Computed values

compound, space group, system, method, remark, "highest power factor over relaxation time (with a coefficient of at least 100 microvolt per K, 900 K) [×10¹⁰ W/(m K² s)]"
orthorhombic ordered W0.5Mo0.5S2, Amm2, hole-type charge carriers, r2SCAN with spin–orbit coupling, "The undoped crystal's own electrons and holes change the coefficient by 10 μV/K or more up to 10¹⁸ per cm³ at 900 K, and the second set's often at heavier doping and lower temperature too. Those values hang on the gap, and on giving electrons and holes the same relaxation time. r2SCAN usually makes a gap too narrow. HSE06 gives these bands a gap of 1.49 eV", 21